{"formula": "CsCr5Se8", "sg": "C2/m", "xc": "r2SCAN shifted to the HSE06 gap", "static refractive index n(0)": 3.29, "optical dielectric constant": 10.8, "real part of the complex refractive index at 589 nm": 3.26, "optical anisotropy Δn in the long-wavelength limit": 0.190, "optical anisotropy Δn (589 nm)": 0.588, "direct absorption onset at α = 1 μm⁻¹ [eV]": 1.22}
{"formula": "CuIn5Se8", "sg": "C2", "xc": "r2SCAN+rVV10", "E_above_hull [meV atom⁻¹]": 0.0, "cohesive energy [eV/atom]": 3.42, "ρ_calc [g/cc]": 5.49}
{"formula": "orthorhombic Rb2PtS2(001)/cubic sodium chloride (100) junction", "xc": "r2SCAN+rVV10 with HSE06 band edges", "valence-band edge of Rb2PtS2 above that of NaCl [eV]": 4.31, "conduction-band edge of Rb2PtS2 above that of NaCl [eV]": 0.0363}
{"formula": "LaYRhPd", "sg": "F-43m", "xc": "r2SCAN", "perceptual lightness L*": 76, "CIELAB a* (+ red, − green)": 2, "b*": 5, "C* (CIELAB color)": 5}